Computed values

Calculations on the point defect Mg_Ga in ordered Ga₀.₅Al₁.₅O₃ (space group P1̄) (at the chemical potential limit most favorable to the defect) with r2SCAN with HSE06 band edges (remark: further charges may be stable) yield an E_form at the VBM (q = 0) of 2.07 eV and an E_form at the VBM (q = -1) of 3.76 eV. With r2SCAN with HSE06 band edges, we obtain for the point defect Si_Al in NbAlBaO₅ (space group C2/c) (at the chemical potential limit most favorable to the defect) (remark: further charges may be stable) an E_form at the VBM (q = +1) of -3.57 eV. Calculations on Zr on Sc's site in MgSc2S4 (space group Fd-3m) (in the growth that favours it most) with r2SCAN with HSE06 band edges (remark: further charges may be stable) yield an E_form at the VBM (q = +1) of -1.86 eV. Calculations on interstitial In in Bi3In5S12 (space group C2/m) (in the growth that favours it most) with r2SCAN with HSE06 band edges (remark: further charges may be stable) yield an E_form at the VBM (q = +3) of -3.28 eV, an E_form at the VBM (q = +2) of -2.06 eV and an E_form at the VBM (q = +1) of -0.93 eV. Calculations on the point defect Ho_Cd in ordered Mg₀.₅Cd₀.₅Te₀.₂₅Se₀.₇₅ (space group C2) (at the chemical potential limit most favorable to the defect) with r2SCAN+rVV10 with HSE06 band edges yield an E_form at the VBM (q = +1) of -0.39 eV, an E_form at the VBM (q = 0) of 1.96 eV and an E_form at the VBM (q = -1) of 4.82 eV. With r2SCAN with HSE06 band edges, we obtain for the point defect Oᵢ in WLi₄O₅ (space group P1̄) (at the chemical potential limit most favorable to the defect) (remark: further charges may be stable) an E_form at the VBM (q = +3) of 0.32 eV, an E_form at the VBM (q = +2) of 0.77 eV, an E_form at the VBM (q = +1) of 1.40 eV, an E_form at the VBM (q = 0) of 3.17 eV, an E_form at the VBM (q = -1) of 7.10 eV and an E_form at the VBM (q = -2) of 10.89 eV. Calculations on the point defect Ga_Ti in baddeleyite TiO₂ (at the chemical potential limit most favorable to the defect) with r2SCAN with HSE06 band edges yield an E_form at the VBM (q = +1) of 2.05 eV, an E_form at the VBM (q = 0) of 2.45 eV and an E_form at the VBM (q = -1) of 2.89 eV. Calculations on the point defect C_O in WBaO₄-II (lattice site 4e (0.22, 0.73, 0.55), growth environment where the defect forms most readily) with r2SCAN with HSE06 band edges (remark: further charges may be stable) yield an E_form at the VBM (q = 0) of 4.20 eV and an E_form at the VBM (q = -1) of 7.78 eV. With r2SCAN with HSE06 band edges, we obtain for the point defect N_O in ZrPtBa₂O₆ (space group Fm3̄m) (at the chemical potential limit most favorable to the defect) an E_form at the VBM (q = +1) of 2.61 eV, an E_form at the VBM (q = 0) of 3.90 eV and an E_form at the VBM (q = -1) of 5.61 eV. Calculations on the point defect Mg_La in Zn₂La₂O₅ (space group Pnma) (at the chemical potential limit most favorable to the defect) with r2SCAN with HSE06 band edges yield an E_form at the VBM (q = 0) of 1.86 eV and an E_form at the VBM (q = -1) of 1.88 eV. Calculations on the point defect v_Cd in CdCu₂GeTe₄ (space group I4̄2m) (at the chemical potential limit most favorable to the defect) with r2SCAN+rVV10 with HSE06 band edges (remark: further charges may be stable) yield an E_form at the VBM (q = 0) of 1.18 eV, an E_form at the VBM (q = -1) of 1.22 eV and an E_form at the VBM (q = -2) of 1.37 eV. With r2SCAN with HSE06 band edges, we obtain for the point defect Hᵢ in TiAs₂O₇ (space group C2/c) (at the chemical potential limit most favorable to the defect) an E_form at the VBM (q = +1) of -2.53 eV, an E_form at the VBM (q = 0) of 1.27 eV and an E_form at the VBM (q = -1) of 5.80 eV.